[r2SCAN+rVV10] MnAlSb2O6 (P-1): maximum local magnetic moment = 3.21 Bohr magnetons, energetic preference for ferromagnetism over the lowest-lying alternative ordering = -28.8 meV per magnetic atom
[DFT-r2SCAN] Ti2In5 (Cmmm, no. 65): maximum local magnetic moment = 0.78 Bohr magnetons, volume magnetization μ0M = 0.00 T, absolute spin polarisation at the Fermi level = 0.0 %, energetic preference for ferromagnetism over the lowest-lying alternative ordering = -16.9 meV per magnetic atom
[DFT-PBE] KVF3 (P6_3/m, no. 176): maximum local magnetic moment = 1.97 Bohr magnetons, volume magnetization μ0M = 0.00 T, energetic preference for ferromagnetism over the lowest-lying alternative ordering = -242 meV per magnetic atom
[r2SCAN+rVV10] α-Sr2CrO4 (I4/mmm): maximum local magnetic moment = 1.58 Bohr magnetons, volume magnetization μ0M = 0.00 T, absolute spin polarisation at the Fermi level = 0.0 %, energetic preference for ferromagnetism over the lowest-lying alternative ordering = -16 meV per magnetic atom
[DFT-r2SCAN] NaCa3TiO5 (C2/m, no. 12): maximum local magnetic moment = 0.66 Bohr magnetons, volume magnetization μ0M = 0.00 T, energetic preference for ferromagnetism over the lowest-lying alternative ordering = -26.2 meV per magnetic atom
[DFT-r2SCAN] Li5NiN2 (Pmmm, no. 47) (remark: the magnetic order is undecided): maximum local magnetic moment = 0.76 Bohr magnetons, volume magnetization μ0M = 0.14 T, absolute spin polarisation at the Fermi level = 89 %, energetic preference for ferromagnetism over the lowest-lying alternative ordering = 4 meV per magnetic atom
[DFT-r2SCAN] half-Heusler MnNiAs: maximum local magnetic moment = 3.74 Bohr magnetons, volume magnetization μ0M = 1.06 T, absolute spin polarisation at the Fermi level = 81 %, energetic preference for ferromagnetism over the lowest-lying alternative ordering = 189 meV per magnetic atom
[r2SCAN+rVV10] CsPdCl3 (P6_3/mmc, no. 194): maximum local magnetic moment = 1.19 Bohr magnetons, volume magnetization μ0M = 0.00 T, energetic preference for ferromagnetism over the lowest-lying alternative ordering = -34 meV per magnetic atom